DFT results

crystal & symmetry & system & functional & absolute Seebeck coefficient S(T = 300 K) at doping level N = 1e+18 cm⁻³ [μV/K] & absolute Seebeck coefficient S(T = 300 K) at doping level N = 1e+19 cm⁻³ [μV/K] & absolute Seebeck coefficient S(T = 300 K) at doping level N = 1e+20 cm⁻³ [μV/K] \\
\hline
anhydrite-type sodium perchlorate & - & electrons & HSE06 + SOC & -422 & -230 & -78 \\
Tl₂PbZrSe₄ & C2/c & holes & HSE06 + SOC & 344 & 160 & 44 \\